Calculated properties

With PET-MAD-S 1.6 (machine-learned potential), we obtain for YC<sub>12</sub> (Fm-3m, no. 225) a volume of the unit cell (52 atoms) of 360.7 Å³ and a volume per atom of 6.936 Å³.
With PBEsol, we obtain for SnRuMg (Pmmm, no. 47) a unit cell volume (3 atoms) of 60.49 Å³ and a volume per atom of 20.16 Å³.
Calculations on Sc4NiIn12 (Im-3m) with r2SCAN yield a volume of the conventional unit cell (34 atoms) of 753.1 Å³.
Calculations on InSbNAs (P3m1, no. 156) with r2SCAN yield a cell volume V of 90.52 Å³ and a number of formula units Z of 1.
With r2SCAN, we obtain for Pb<sub>2</sub>BaO<sub>3</sub> (R-3m, no. 166) a cell volume (hexagonal axes, Z = 3) of 430.9 Å³.
Calculations on Sr2MgIn2N4 (P-6m2) with r2SCAN yield a unit cell volume (9 atoms) of 142.7 Å³.
Calculations on Al<sub>3</sub>In<sub>2</sub>P<sub>2</sub>Sb<sub>3</sub> (R3m, no. 160) with PBEsol yield a unit cell volume (hexagonal axes) of 825.9 Å³ and a number of formula units Z of 3.
With SevenNet-0 (machine-learned potential), we obtain for In<sub>2</sub>Sc<sub>2</sub>YN<sub>5</sub> (Cm, no. 8) a unit cell volume (Z = 2) of 255.9 Å³ and a volume per atom of 12.80 Å³.
With LDA, we obtain for AuTi<sub>4</sub>C<sub>2</sub>S (P-6m2, no. 187) a volume of the conventional unit cell of 100.5 Å³ and a number of formula units Z of 1.
Calculations on Cu<sub>2</sub>AcLiSb<sub>2</sub> (P-3m1, no. 164) with r2SCAN yield a unit-cell volume (Z = 1) of 132.2 Å³ and a volume per atom of 22.04 Å³.
With PBEsol, we obtain for Nb8CuNi3Ag12 (R-3m) a unit cell volume (hexagonal axes, Z = 3) of 1164 Å³.
With r2SCAN, we obtain for B2 RhSc (Pm-3m, no. 221) a unit-cell volume (2 atoms) of 33.35 Å³.
With r2SCAN, we obtain for AcSbO<sub>2</sub>Se (Cmcm, no. 63) a volume of the conventional unit cell (20 atoms) of 396.2 Å³.
Calculations on indium antimony telluride (I4/mmm, no. 139) with PBEsol yield a unit cell volume (Z = 2) of 341.8 Å³.
With r2SCAN, we obtain for Rh<sub>2</sub>BaP<sub>2</sub> (I4/mmm, no. 139) a unit cell volume of 198.4 Å³ and a number of formula units Z of 2.
With HSE06, we obtain for hexagonal barium metatitanate a volume of the unit cell (Z = 6) of 392.4 Å³.
Calculations on PdCoK<sub>2</sub>F<sub>6</sub> (P2<sub>1</sub>/c, no. 14) with r²SCAN+U yield a volume of the unit cell of 287.0 Å³ and a number of formula units Z of 2.
Calculations on W<sub>5</sub>B<sub>18</sub>P (P3m1, no. 156) with r2SCAN yield a unit-cell volume (24 atoms) of 222.0 Å³.
With r2SCAN, we obtain for AlFe<sub>5</sub>Si<sub>4</sub> (P2<sub>1</sub>2<sub>1</sub>2<sub>1</sub>, no. 19) a cell volume (Z = 4) of 450.0 Å³.
Calculations on Ga<sub>3</sub>Al<sub>3</sub>Ni<sub>4</sub>Ta<sub>2</sub> (I4/mmm, no. 139) with r²SCAN+rVV10 yield a volume of the conventional unit cell of 316.0 Å³ and a number of formula units Z of 2.
Calculations on LiMg4Pd2Pt4Tl (P4/nmm) with r2SCAN yield a volume of the unit cell (24 atoms) of 374.9 Å³.
Calculations on BiCs<sub>2</sub>SbO<sub>4</sub> (P1, no. 1) with PBEsol yield a unit cell volume of 568.1 Å³ and a number of atoms in the cell of 24.
With r²SCAN+SOC, we obtain for In<sub>2</sub>Cu<sub>9</sub>Ge (P4/mmm, no. 123) a unit cell volume of 159.8 Å³, a number of formula units Z of 1 and a volume per atom of 13.32 Å³.
Calculations on In2GaAlP4 (Cm) with PBE yield a unit-cell volume (16 atoms) of 377.6 Å³.
Calculations on Fe<sub>16</sub>SiC<sub>4</sub> (C2/m, no. 12) with r2SCAN yield a unit cell volume (42 atoms) of 430.9 Å³.
Calculations on ScNi8In3 (P3m1) with r2SCAN yield a unit-cell volume (12 atoms) of 161.6 Å³.
With r2SCAN, we obtain for AlCuRu<sub>2</sub> (P4mm, no. 99) a cell volume of 51.95 Å³ and a number of atoms in the cell of 4.
Calculations on AlGaNAs (P3m1, no. 156) with SevenNet-0 (machine-learned potential) yield a unit cell volume of 68.68 Å³ and a number of atoms in the cell of 4.
Calculations on Be<sub>2</sub>Hg<sub>5</sub>Cd<sub>3</sub>S<sub>2</sub>Te<sub>8</sub> (Pm, no. 6) with r2SCAN yield a volume of the conventional unit cell of 615.8 Å³, a number of formula units Z of 1 and a volume per atom of 30.79 Å³.
Calculations on CoTeO (P4/nmm, no. 129) with PBEsol yield a cell volume of 102.9 Å³, a number of formula units Z of 2 and a volume per atom of 17.16 Å³.
Calculations on FeLaF<sub>6</sub> (P2<sub>1</sub>/m, no. 11) with r²SCAN+U yield a unit-cell volume (Z = 2) of 217.3 Å³.
With PBE, we obtain for Sn<sub>2</sub>Hg<sub>3</sub>Cs<sub>2</sub> (I2<sub>1</sub>3, no. 199) a volume of the conventional unit cell of 1273 Å³, a number of atoms in the cell of 28 and a volume per atom of 45.46 Å³.